Q: What does r2SCAN give for Au2AgCu in P4/mmm?
A: The phonon-limited resistivity at 300 K is 2.9 μΩ cm.

Q: What does r2SCAN give for Sr4AgIn3 in P4/mmm?
A: The states at the Fermi level is 0.55 per eV per atom.

Q: What does r2SCAN+U give for BaMn₃Ti₁₈O₃₈ in P1̄, #2?
A: The energy above hull is 0.0 meV/atom and the density is 4.46 g/cm³.

Q: What does r2SCAN+rVV10 give for Sr4Te3Se in P2/c (at 300 K)?
A: The frequency below which heat is carried in 100 nm grains (50%) is 57 cm-1 and the frequency below which heat is carried in 100 nm grains (90%) is 97 cm-1.